Simulation summary

- Tm4O7BCl [P21/c], boron vacancy (VB), in the growth environment that most promotes this defect: r²SCAN with HSE06 band edges defect formation energy at mid-gap 1.72 eV
- bismuth oxyiodate [Pca21], magnesium replacing bismuth (MgBi), in equilibrium with the competing phases the host would decompose into: r²SCAN+rVV10 with HSE06 band edges defect formation energy at mid-gap 1.36 eV
- Sn2HgMgP4 [I-4], hydrogen in an interstitial position (H_i), in the growth environment that most promotes this defect: r²SCAN+rVV10 with HSE06 band edges defect formation energy at mid-gap 1.17 eV
- InAgSeS [Cc], indium on the silver site (InAg), in the growth environment that most promotes this defect: r²SCAN+rVV10 with HSE06 band edges (remark: further charges may be stable) defect formation energy at mid-gap 0.65 eV
- ZnCu2SiTe3S [Cm], nitrogen replacing sulfur (NS), in the growth environment that most promotes this defect: r²SCAN with HSE06 band edges defect formation energy at mid-gap 2.46 eV
- ordered Ge0.3125Si0.6875 [P1], silicon vacancy (VSi), Wyck. 1a, frac. coords. 1.0 0.5 0.5, most defect-favoring growth limit: r²SCAN with HSE06 band edges (remark: further charges may be stable) defect formation energy at mid-gap 3.13 eV
- Ruddlesden-Popper ZrBa2O4, oxygen vacancy (VO), 4e position (0, 0, 0.16), grown under conditions most conducive to this defect: r²SCAN with HSE06 band edges (remark: further charges may be stable) defect formation energy at mid-gap -1.57 eV
- Cd2Mg2Te3Se [C2], cobalt replacing magnesium (CoMg), in the growth environment that most promotes this defect: r²SCAN+rVV10 with HSE06 band edges defect formation energy at mid-gap 0.56 eV
- LiGeBO4 [I-4], beryllium replacing boron (BeB), in the growth environment that most promotes this defect: r²SCAN with HSE06 band edges (remark: further charges may be stable) defect formation energy at mid-gap 0.74 eV
- SnBe2GeP4 [I-4], tin vacancy (VSn), in the growth environment that most promotes this defect: r²SCAN with HSE06 band edges defect formation energy at mid-gap 2.29 eV
- Hf2Na5F13 [C2/m], hafnium on the sodium site (HfNa), Wyck. 2a, frac. coords. 0 0 0, most defect-favoring growth limit: r²SCAN with HSE06 band edges defect formation energy at mid-gap -3.09 eV
- Ba3Si2As4 [C2/c], selenium replacing arsenic (SeAs), Wyckoff site 8f, x = 0.24, y = 0.43, z = 0.25, optimal growth conditions for forming this defect: r²SCAN+rVV10 with HSE06 band edges defect formation energy at mid-gap 0.61 eV
- Cs2SnN6H12 [P-3], europium replacing tin (EuSn), in equilibrium with the competing phases the host would decompose into: r²SCAN+rVV10 with HSE06 band edges (remark: further charges may be stable) defect formation energy at mid-gap 1.02 eV
- Al2Ge2O7 [C2/c], fluorine replacing oxygen (FO), 4e position (0, 0.67, 0.25), grown under conditions most conducive to this defect: r²SCAN with HSE06 band edges defect formation energy at mid-gap 1.15 eV
- Ge3SeS2 [P21/m], fluorine replacing sulfur (FS), 2e position (0.95, 0.25, 0.61), grown under conditions most conducive to this defect: r²SCAN+rVV10 with HSE06 band edges defect formation energy at mid-gap 1.15 eV
- ordered Hg0.25Zn0.75Te [Pmn21], fluorine replacing tellurium (FTe), Wyck. 2a, frac. coords. 0 0.82 0.86, most defect-favoring growth limit: r²SCAN+rVV10 with HSE06 band edges (remark: further charges may be stable) defect formation energy at mid-gap 1.42 eV
- CuCaN [P42/mmc], native nitrogen interstitial (N_i), in the growth environment that most promotes this defect: r²SCAN with HSE06 band edges (remark: further charges may be stable) defect formation energy at mid-gap 3.44 eV
- Föppl-structure lithium peroxide, chlorine replacing oxygen (ClO), in equilibrium with the competing phases the host would decompose into: r²SCAN with HSE06 band edges defect formation energy at mid-gap 2.57 eV
- Nb3Sc11O24 [P1], oxygen vacancy (VO), Wyck. 1a, frac. coords. 0.31 0.76 0.12, most defect-favoring growth limit: r²SCAN with HSE06 band edges (remark: further charges may be stable) defect formation energy at mid-gap -0.92 eV
- kiddcreekite (WSnCu6S8), fluorine replacing sulfur (FS), 16e position (0.38, 0.38, 0.38), grown under conditions most conducive to this defect: r²SCAN with HSE06 band edges defect formation energy at mid-gap 1.12 eV
- zircon-type hafnium silicate, hydrogen in an interstitial position (H_i), in the growth environment that most promotes this defect: r²SCAN with HSE06 band edges defect formation energy at mid-gap 1.79 eV
- AlSr3Sb3 [Cmce], hydrogen in an interstitial position (H_i), in the growth environment that most promotes this defect: r²SCAN+rVV10 with HSE06 band edges defect formation energy at mid-gap 1.33 eV
- InZnGeAs3 [Cm], germanium vacancy (VGe), in the growth environment that most promotes this defect: r²SCAN+rVV10 with HSE06 band edges defect formation energy at mid-gap 1.84 eV
- cadmium pyroborate [P-1], native oxygen interstitial (O_i), in the growth environment that most promotes this defect: r²SCAN with HSE06 band edges defect formation energy at mid-gap 2.14 eV
- ordered Ga0.125Al0.875N [Cm], silicon replacing gallium (SiGa), in the growth environment that most promotes this defect: r²SCAN with HSE06 band edges defect formation energy at mid-gap -0.20 eV
- alpha-alumina [R-3c], sodium in an interstitial position (Na_i), in the growth environment that most promotes this defect: r²SCAN with HSE06 band edges (remark: further charges may be stable) defect formation energy at mid-gap 3.58 eV
- Zn2SrBaO2Se2 [P3m1], lithium replacing strontium (LiSr), in the growth environment that most promotes this defect: r²SCAN with HSE06 band edges (remark: further charges may be stable) defect formation energy at mid-gap 1.25 eV
- high-temperature yttrium borohydride, boron vacancy (VB), in equilibrium with the competing phases the host would decompose into: r²SCAN with HSE06 band edges defect formation energy at mid-gap 1.03 eV
- AgCd2GaS4 [Pmn21], Li on Cd's site, in the growth that favours it most: r²SCAN with HSE06 band edges defect formation energy at mid-gap 0.25 eV
- Tl3SbS3 [R3m], F on S's site, in the growth that favours it most: r²SCAN+rVV10 with HSE06 band edges defect formation energy at mid-gap 0.37 eV
- indium phosphide, zinc in an interstitial position (Zn_i), in the growth environment that most promotes this defect: r²SCAN+rVV10 with HSE06 band edges (remark: further charges may be stable) defect formation energy at mid-gap 1.36 eV
- Bi6TeO12 [R-3], Te on Bi's site, in the growth that favours it most: r²SCAN+rVV10 with HSE06 band edges defect formation energy at mid-gap 0.53 eV